- Nb2O2BrF5(001) slab [P-1]: r2SCAN+rVV10 surface energy 0.06 J m-2
- Ca2Ag3In5 [Cmc21]: r²SCAN average vacancy-set energy 0.75 eV
- In3AlP4(110) slab [P-43m], top layer InAlP2, then P, from the bulk band edges: HSE surface electron affinity (EA) 3.84 eV
- Li2HfO3 [C2/m]: GGA-PBEsol highest zone-center phonon frequency of the computed cell 649.7 cm⁻¹
- BaNb2O6 [P-3], interstitial hydrogen atom (H_i): r2SCAN, against HSE06's band edges position of the defect's donor level below E_CBM 1.37 eV, acceptor charge transition level referenced to the VBM 4.14 eV, deepest defect level measured from the nearest band edge 1.37 eV, E_f(H_i⁺) at the VBM referenced to H2(g) -2.46 eV
- MgRh2Ir [Cmmm]: r²SCAN Rh 4d PDOS at EF (states/eV/Rh atom) 0.88, Ir 5d PDOS at EF (states/eV/Ir atom) 0.99
- CoW3(PO4)6 [R3]: r2SCAN+U shifted to the HSE06 gap theoretical absorption onset relative to the band gap 0.09 eV, optical absorption edge at 10 μm⁻¹ (direct transitions only) 2.49 eV, direct contribution to the absorption coefficient at 589 nm 1.3 per μm, photovoltaic efficiency limit of a 0.5 μm film from direct optical transitions 25.6 %
- Fe7Ni2 [P-3m1], biaxial ε∥ = +2.4%, (0001) plane: HISS theoretical VBM–CBM gap 0.00 eV
- Mg2B24C [P-4n2], boron vacancy (VB), Wyckoff position 8i (0.08, 0.33, 0.6): HSE charge-state transition level (+1/0) referenced to the VBM 0.35 eV, charge-state transition level (+1/0) under the CBM 3.04 eV, charge-state transition level (0/-1) referenced to the VBM 0.91 eV, charge-state transition level (0/-1) under the CBM 2.48 eV, charge-state transition level (-1/-2) referenced to the VBM 1.78 eV, charge-state transition level (-1/-2) under the CBM 1.61 eV
- Ba2SiO4 [P21/m]: r²SCAN 1D u_rms(Ba) at 0 K 0.039 Å, 1D u_rms(Si) at 0 K 0.045 Å, 1D u_rms(O) at 0 K 0.065 Å
- Ag2SnTeS2 [Cmc21]: r2SCAN + SOC (remark: The undoped crystal's own electrons and holes change the coefficient by 10 μV/K or more up to 10¹⁸ per cm³ at 600 K and up to 10¹⁹ at 900 K, and the second set's often at heavier doping and lower temperature too. Those values, of which some even have their sign reversed, hang on the gap, and on giving electrons and holes the same relaxation time. r2SCAN usually makes a gap too narrow. HSE06 gives these bands a gap of 1.06 eV) intrinsic σ/τ at room temperature 5.5e-05 ×10¹⁸ per Ω m s, intrinsic σ/τ at 600 K 0.027 ×10¹⁸ per Ω m s, intrinsic σ/τ at 900 K 0.26 ×10¹⁸ per Ω m s
- LaRh6Sn4 [P-6m2]: HSE heat of formation -0.76 eV atom⁻¹
- KAg2HfF8 [P-1]: r²SCAN maximum sphere-projected spin moment 0.30 Bohr magnetons
- Ti8AlSb2 [C2/m]: r²SCAN electronic density of states at the Fermi level N(EF) 0.53 per eV per atom
- Li3CrO4 [P212121]: r2SCAN+U elastic shear modulus 32.3 GPa, modulus of elasticity 83.4 GPa, Poisson's coefficient ν 0.29, density 2.67 g/cm3, bulk modulus 65.3 GPa, universal elastic anisotropy (AU) 0.31
- In2AsP [I-42d], arsenic-on-indium antisite (AsIn): r2SCAN+rVV10 with HSE06 band edges charge-state transition level (+2/+1) referenced to the VBM 0.33 eV, charge-state transition level (+2/+1) under the CBM 0.58 eV, charge-state transition level (+1/0) referenced to the VBM 0.68 eV, charge-state transition level (+1/0) under the CBM 0.22 eV